Simulation summary

Task: estimate the r2SCAN with HSE06 band edges result for F_S in orthorhombic CaB4S7 (space group No. 31) (Wyckoff position 4b at (0.12, 0.33, 0.47), most favourable chemical potential limit for the defect).
Answer: formation energy with Fermi level in mid gap 1.46 eV

Task: estimate the r2SCAN+rVV10 result for the (010) facet of monoclinic LiAl2Te3I (space group No. 8).
Answer: surface energy 0.5 J/m²

Q: What does r2SCAN+rVV10 give for a statistically disordered mixed crystal of La0.125Bi1.875S3 (space group No. 62)?
A: The energy of formation is -0.6 eV per atom.

Q: What does r²SCAN give for cubic Cu3CrS4 (space group No. 215)?
A: The interband ε2 (0.5 eV) is 0.28, the interband ε2 (0.75 eV) is 3.5, the interband ε2 (1 eV) is 4.4, the interband ε2 (1.25 eV) is 1.5, the interband ε2 (1.5 eV) is 1.4 and the interband ε2 (2 eV) is 4.3.